Computed values

| compound | space group | functional | remark | result |
|---|---|---|---|---|
| CoNiAg | I4mm | BEEF-vdW | - | cell volume V (Z = 2) 81.46 Å³ |
| InGaS3 | Cmc21 | r2SCAN+D3(BJ) | - | volume of the unit cell 444.9 Å³; number of formula units Z 4; volume per atom 22.24 Å³ |
| Zr₂CoNiBi₂ | P4̄m2 | HISS | - | cell volume 116.6 Å³; number of formula units Z 1 |
| ordered RbTa₀.₅Nb₀.₅S₃ | Imm2 | GGA-PBEsol | doubtful: the cells may differ in a second way, such as a distortion that only some of them made, so their differences needn't come from the stated change | unit cell volume (20 atoms) 519.6 Å³ |
| Zr₂ScAl₉ | P3̄m1 | MS-B86bl | - | conventional cell volume (Z = 1) 207.8 Å³ |
| Ca₄As₂Se | I4̄2d | HSE | - | cell volume V 713.7 Å³; number of atoms in the cell 28 |
| BaSm₂S₄ | Pnma | r2SCAN+rVV10 | - | cell volume V (28 atoms) 742.6 Å³ |
| KTl₂In₃Se₆ | C2/m | r2SCAN+rVV10 | - | unit-cell volume 640.6 Å³; number of atoms in the cell 24 |
| karrooite (MgTi₂O₅) | Cmcm | MACE-MPA-0 (machine-learned potential) | - | volume of the unit cell 374.9 Å³; number of atoms in the cell 32 |
| SiC | Cmc2₁ | r²SCAN | - | unit cell volume (24 atoms) 254.4 Å³ |
| RbHSe | Pmc2₁ | r2SCAN+rVV10 | - | unit cell volume 146.6 Å³; number of atoms in the cell 6 |
| DyNb₂Al₄ | I4/mmm | r²SCAN | - | volume of the conventional unit cell 259.6 Å³; number of formula units Z 2; volume per atom 18.54 Å³ |
| CsCl-type ZrRu | - | r²SCAN | - | cell volume (Z = 1) 34.68 Å³ |
| SnGe₃Si₈ | P1 | GGA-PBEsol | - | unit cell volume 260.0 Å³; number of atoms in the cell 12 |
| RbBaNbO₄ | Pnma | r²SCAN | - | volume of the unit cell (Z = 4) 539.8 Å³; volume per atom 19.28 Å³ |
| C₂H₄O₂SSe | Pc | rVV10 | - | cell volume (Z = 2) 231.3 Å³ |
| CdIn₄As₄S | R3m | GGA-PBEsol | - | volume of the unit cell (hexagonal axes) 828.9 Å³; number of formula units Z 3 |
| sphalerite-type CdSe | - | BLYP | - | unit cell volume (Z = 4) 245.7 Å³; volume per atom 30.71 Å³ |
| In₂S₂Te | I4₁md | PET-MAD-S 1.6 (machine-learned potential) | - | unit cell volume 635.3 Å³; number of formula units Z 4 |
| half-Heusler TaFeSb | - | GGA-PBE | - | unit cell volume 211.0 Å³; number of formula units Z 4 |
| MgZn4O5 | P3m1 | r2SCAN+rVV10 | - | unit cell volume 234.2 Å³; number of formula units Z 2 |
| FeNi3H | Pm-3m | r²SCAN | - | cell volume (Z = 1) 45.70 Å³ |
| B33 CuZr | - | rev-vdW-DF2 | - | unit cell volume 140.2 Å³; number of atoms in the cell 8 |
| Ba₅CAs₂ | P1 | r²SCAN | - | cell volume V 2556 Å³; number of formula units Z 8; volume per atom 39.94 Å³ |
| MgSiO₃ | C2/m | GGA-PBEsol | - | volume of the conventional unit cell (Z = 4) 200.5 Å³; volume per atom 10.03 Å³ |
| CsNbO₃ | P4mm | GGA-PBE | - | unit cell volume 92.71 Å³; number of formula units Z 1 |
| W₄Re₂C₅ | R3m | r²SCAN | - | volume of the unit cell (hexagonal axes) 354.8 Å³; number of formula units Z 3; volume per atom 10.75 Å³ |
| hexagonal perovskite Ba₅Nb₄O₁₅ | - | HSE | - | volume of the conventional unit cell (Z = 1) 343.4 Å³ |
| Na₆AsPS₈ | Pm | AM05 | - | unit-cell volume 435.8 Å³; number of atoms in the cell 16 |
| La4SOSe4 | Amm2 | SevenNet-l3i5+D3(BJ) (machine-learned potential) | - | conventional cell volume 514.3 Å³; number of formula units Z 2; volume per atom 25.72 Å³ |
| Bi₂Mo₃O₁₀(TeO₃)₂ | C2/c | r²SCAN | - | volume of the unit cell (Z = 4) 1282 Å³ |
| Au₂Ag₃ | C2/m | MACE-MPA-0 (machine-learned potential) | - | unit cell volume 179.9 Å³; number of atoms in the cell 10 |